First-principles data

| crystal | space group | method | result |
|---|---|---|---|
| scandium iron boride ScFe$_4$B$_4$ | P4$_2$/n, no. 86 | r2SCAN | V$_{zz}$(B) 1.32 ×10²¹ V/m²; electric field gradient asymmetry η at the boron nucleus 0.10; modulus of the boron nuclear quadrupole coupling e²Qq/h 1.29 MHz; max. NQR freq. (B) 0.649 MHz |
| intermetallic Hf$_2$TiRh | P4/mmm, no. 123 | r2SCAN | V$_{zz}$(Hf) 0.91 ×10²¹ V/m²; electric field gradient asymmetry η at the hafnium nucleus 0.00; modulus of the hafnium nuclear quadrupole coupling e²Qq/h 74.2 MHz; max. NQR freq. (Hf) 15.9 MHz; V$_{zz}$(Ti) 4.34 ×10²¹ V/m²; electric field gradient asymmetry η at the titanium nucleus 0.00 |
| NiAs-type platinum monobismuthide | - | r2SCAN | V$_{zz}$(Bi) 0.95 ×10²¹ V/m²; electric field gradient asymmetry η at the bismuth nucleus 0.00; modulus of the bismuth nuclear quadrupole coupling e²Qq/h 9.67 MHz; max. NQR freq. (Bi) 1.61 MHz |
| Ge$_2$Na$_6$S$_7$ | C2/c, no. 15 | r2SCAN | V$_{zz}$(Ge) 5.29 ×10²¹ V/m²; electric field gradient asymmetry η at the germanium nucleus 0.28; modulus of the germanium nuclear quadrupole coupling e²Qq/h 25.1 MHz; max. NQR freq. (Ge) 4.16 MHz |
| Fe$_2$GeLaN | Cmcm, no. 63 | r2SCAN | V$_{zz}$(La) -4.28 ×10²¹ V/m²; electric field gradient asymmetry η at the lanthanum nucleus 1; modulus of the lanthanum nuclear quadrupole coupling e²Qq/h 21.3 MHz; max. NQR freq. (La) 4.08 MHz |
| Ag7SeS3 | Cm | r2SCAN | V$_{zz}$(Se) 6.87 ×10²¹ V/m²; electric field gradient asymmetry η at the selenium nucleus 0.24 |
| uranium titanium oxide UTiO$_5$ | C2/c, no. 15 | r2SCAN | V$_{zz}$(U) 51.4 ×10²¹ V/m²; electric field gradient asymmetry η at the uranium nucleus 0.21; V$_{zz}$(Ti) 7.76 ×10²¹ V/m²; electric field gradient asymmetry η at the titanium nucleus 0.39; modulus of the titanium nuclear quadrupole coupling e²Qq/h 46.3 MHz; max. NQR freq. (Ti) 9.77 MHz |
| Fe2Zn3 | I4/mmm | r2SCAN | V$_{zz}$(Fe) 4.19 ×10²¹ V/m²; electric field gradient asymmetry η at the iron nucleus 0.00 |
| BNa$_3$O$_8$P$_2$ | C2/c, no. 15 | r2SCAN | V$_{zz}$(B) -0.27 ×10²¹ V/m²; electric field gradient asymmetry η at the boron nucleus 0.97; modulus of the boron nuclear quadrupole coupling e²Qq/h 0.262 MHz; max. NQR freq. (B) 0.150 MHz |
| TaNi2P | Pnma | r2SCAN | V$_{zz}$(Ta) -4.87 ×10²¹ V/m²; electric field gradient asymmetry η at the tantalum nucleus 0.45; modulus of the tantalum nuclear quadrupole coupling e²Qq/h 373 MHz; max. NQR freq. (Ta) 78.2 MHz; V$_{zz}$(P) 2.70 ×10²¹ V/m²; electric field gradient asymmetry η at the phosphorus nucleus 0.17 |
| hafnium manganese boride HfMnB$_4$ | P6/mmm, no. 191 | r2SCAN | V$_{zz}$(Hf) 11.9 ×10²¹ V/m²; electric field gradient asymmetry η at the hafnium nucleus 0.00; modulus of the hafnium nuclear quadrupole coupling e²Qq/h 969 MHz; max. NQR freq. (Hf) 208 MHz; V$_{zz}$(Mn) 1.82 ×10²¹ V/m²; electric field gradient asymmetry η at the manganese nucleus 0.00 |
| BrClGa$_2$Te$_2$ | Cm, no. 8 | r2SCAN+rVV10 | V$_{zz}$(Br) 41.3 ×10²¹ V/m²; electric field gradient asymmetry η at the bromine nucleus 0.04; modulus of the bromine nuclear quadrupole coupling e²Qq/h 308 MHz; max. NQR freq. (Br) 154 MHz; V$_{zz}$(Cl) 18.6 ×10²¹ V/m²; electric field gradient asymmetry η at the chlorine nucleus 0.00 |
| Sr2CeZnS5 | Cmc21 | r2SCAN | V$_{zz}$(Ce) 7.57 ×10²¹ V/m²; electric field gradient asymmetry η at the cerium nucleus 0.50; V$_{zz}$(Zn) 6.49 ×10²¹ V/m²; electric field gradient asymmetry η at the zinc nucleus 0.56; modulus of the zinc nuclear quadrupole coupling e²Qq/h 19.1 MHz; max. NQR freq. (Zn) 5.45 MHz |
| Ba4RhAsBr2 | P2/m | r2SCAN+rVV10 | V$_{zz}$(Rh) -1.17 ×10²¹ V/m²; electric field gradient asymmetry η at the rhodium nucleus 0.68; V$_{zz}$(As) 4.33 ×10²¹ V/m²; electric field gradient asymmetry η at the arsenic nucleus 0.02; modulus of the arsenic nuclear quadrupole coupling e²Qq/h 32.5 MHz; max. NQR freq. (As) 16.3 MHz |
| calcium germanide CaGe | Cmcm, no. 63 | r2SCAN | V$_{zz}$(Ca) -0.89 ×10²¹ V/m²; electric field gradient asymmetry η at the calcium nucleus 0.04; modulus of the calcium nuclear quadrupole coupling e²Qq/h 0.875 MHz; max. NQR freq. (Ca) 0.187 MHz; V$_{zz}$(Ge) -11.6 ×10²¹ V/m²; electric field gradient asymmetry η at the germanium nucleus 0.60 |
| nickel palladium antimonide NiPd$_2$Sb$_4$ | C2/m, no. 12 | r2SCAN | V$_{zz}$(Ni) -2.57 ×10²¹ V/m²; electric field gradient asymmetry η at the nickel nucleus 0.68; modulus of the nickel nuclear quadrupole coupling e²Qq/h 10.1 MHz; max. NQR freq. (Ni) 5.42 MHz; V$_{zz}$(Pd) -2.65 ×10²¹ V/m²; electric field gradient asymmetry η at the palladium nucleus 0.49 |
| B$_2$Ir$_5$Mg$_2$Si | P4/mbm, no. 127 | r2SCAN | V$_{zz}$(B) 0.17 ×10²¹ V/m² |
| lanthanum nickel silicide LaNi$_4$Si$_4$ | I4/m, no. 87 | r2SCAN | V$_{zz}$(La) 12.1 ×10²¹ V/m²; electric field gradient asymmetry η at the lanthanum nucleus 0.00; modulus of the lanthanum nuclear quadrupole coupling e²Qq/h 60.1 MHz; max. NQR freq. (La) 12.9 MHz; V$_{zz}$(Ni) -0.61 ×10²¹ V/m²; electric field gradient asymmetry η at the nickel nucleus 0.92 |
| AsK$_3$O$_3$S | R3c, no. 161 | r2SCAN | V$_{zz}$(S) 18.5 ×10²¹ V/m²; electric field gradient asymmetry η at the sulfur nucleus 0.00; modulus of the sulfur nuclear quadrupole coupling e²Qq/h 31.0 MHz; max. NQR freq. (S) 15.5 MHz |
| YIrP | P63/mmc | r2SCAN | V$_{zz}$(Y) -1.91 ×10²¹ V/m²; electric field gradient asymmetry η at the yttrium nucleus 0.00; V$_{zz}$(P) 1.94 ×10²¹ V/m²; electric field gradient asymmetry η at the phosphorus nucleus 0.00 |
| strontium ruthenium germanide SrRu$_2$Ge$_3$ | Cmcm, no. 63 | r2SCAN | V$_{zz}$(Sr) 4.35 ×10²¹ V/m²; electric field gradient asymmetry η at the strontium nucleus 0.59; modulus of the strontium nuclear quadrupole coupling e²Qq/h 32.1 MHz; max. NQR freq. (Sr) 5.20 MHz; V$_{zz}$(Ru) -5.00 ×10²¹ V/m²; electric field gradient asymmetry η at the ruthenium nucleus 0.75 |
| intermetallic La$_2$Zn$_3$Al$_5$ | P$\bar{4}$m2, no. 115 | r2SCAN | V$_{zz}$(La) 5.09 ×10²¹ V/m²; electric field gradient asymmetry η at the lanthanum nucleus 0.22; modulus of the lanthanum nuclear quadrupole coupling e²Qq/h 25.4 MHz; max. NQR freq. (La) 5.41 MHz |
| titanium indium nitride Ti$_4$InN | Cmcm, no. 63 | r2SCAN | V$_{zz}$(In) -3.04 ×10²¹ V/m²; electric field gradient asymmetry η at the indium nucleus 0.43; modulus of the indium nuclear quadrupole coupling e²Qq/h 56.8 MHz; max. NQR freq. (In) 9.33 MHz; V$_{zz}$(N) 2.05 ×10²¹ V/m²; electric field gradient asymmetry η at the nitrogen nucleus 0.06 |
| lanthanum manganese iron silicide LaMnFeSi$_2$ | I$\bar{4}$m2, no. 119 | r2SCAN | V$_{zz}$(La) -2.70 ×10²¹ V/m²; electric field gradient asymmetry η at the lanthanum nucleus 0.68; modulus of the lanthanum nuclear quadrupole coupling e²Qq/h 13.4 MHz; max. NQR freq. (La) 2.74 MHz; V$_{zz}$(Mn) 0.79 ×10²¹ V/m²; electric field gradient asymmetry η at the manganese nucleus 0.77 |